Simulation summary

VAlCSi (R3m) was studied in PBE, where its conventional cell volume (hexagonal axes) equals 143.6 Å³, its number of atoms in the cell equals 12 and its volume per atom equals 11.96 Å³.

Within MACE-MPA-0 (machine-learned potential), Na<sub>2</sub>Be<sub>5</sub>Zn<sub>3</sub>P<sub>6</sub> (Cm) is found to have a conventional cell volume (32 atoms) of 516.9 Å³.

BaCa<sub>2</sub>Ga<sub>2</sub> (C2/m) was studied in r²SCAN, where its conventional cell volume (10 atoms) equals 343.7 Å³ and its volume per atom equals 34.37 Å³.

Within AM05, LaLu<sub>2</sub>Zn (P4mm) is found to have a conventional cell volume of 105.3 Å³ and a number of atoms in the cell of 4.